First-principles data

Q: What does DFT (r2SCAN) give for the 99Ru Mössbauer spectrum of RuPSe (P21/c)?
A: The Ru isomer shift relative to Ru metal is -0.34 mm/s, the e²qQ for Ru is -0.68 mm/s, the V_zz(Ru) is -8.82 ×10²¹ V/m² and the η_Q(Ru) is 0.23.

Q: What does DFT (r2SCAN) give for ruthenium-99 Mössbauer spectra of tetragonal V₄Mo₃Ru intermetallic (P4/mmm)?
A: The Ru isomer shift relative to Ru metal is 0.14 mm/s, the e²qQ for Ru is 0.03 mm/s, the V_zz(Ru) is 0.36 ×10²¹ V/m² and the η_Q(Ru) is 0.00.